Simulation summary

| crystal | symmetry | case | method | lowest optical phonon frequency at Γ (imaginary shown as negative) [cm^-1] |
|---|---|---|---|---|
| tetragonal NbIn2 | #123 | - | HSEsol | 67.42 |
| rhombohedral ordered Sn0.6Si0.3Ge0.1 | #160 | under uniaxial strain of -0.5% in the [11-20] direction | MACE-MPA-0 (machine-learned potential) | 25.70 |
| Ga4PSb3 | Cm | - | DFT-r2SCAN | 43.70 |
| Al3N2P | Imm2 | - | DFT-r2SCAN | 199.1 |